Computed values

At the r²SCAN+rVV10 level, CsBrF6 in R-3 shows a pressure coefficient of the mean refractive index of 28.92 10⁻³ per GPa, a highest AO figure of merit for longitudinal acoustic waves of 23.8 10⁻¹⁵ s³/kg and a maximum n⁷p²/(ρv) for Brillouin scattering of 232.5 10⁻⁹ m² s/kg.
At the r²SCAN+rVV10 level, Li3PH2 in P4mm shows a pressure coefficient of the mean refractive index of 22.82 10⁻³ per GPa, a maximum stress-optic coefficient of 22.7 per TPa, a highest AO figure of merit for longitudinal acoustic waves of 40.3 10⁻¹⁵ s³/kg and a maximum n⁷p²/(ρv) for Brillouin scattering of 1989 10⁻⁹ m² s/kg.
At the r²SCAN+rVV10 level, cubic ZrCs2I6 shows a pressure coefficient of the mean refractive index of 94.39 10⁻³ per GPa, a maximum stress-optic coefficient of 56.76 per TPa, a highest AO figure of merit for longitudinal acoustic waves of 268.64 10⁻¹⁵ s³/kg and a maximum n⁷p²/(ρv) for Brillouin scattering of 1075 10⁻⁹ m² s/kg.
At the DFT (r2SCAN) level, NaCsTe in P4/nmm shows a pressure coefficient of the mean refractive index of 21.14 10⁻³ per GPa, a maximum stress-optic coefficient of 18.45 per TPa, a highest AO figure of merit for longitudinal acoustic waves of 14.8 10⁻¹⁵ s³/kg and a maximum n⁷p²/(ρv) for Brillouin scattering of 227.9 10⁻⁹ m² s/kg.
According to r²SCAN+rVV10, Ag2ZrBr6 in P-31m has a pressure coefficient of the mean refractive index of 29.51 10⁻³ per GPa, a maximum stress-optic coefficient of 67.98 per TPa, a highest AO figure of merit for longitudinal acoustic waves of 72.02 10⁻¹⁵ s³/kg and a maximum n⁷p²/(ρv) for Brillouin scattering of 1645 10⁻⁹ m² s/kg.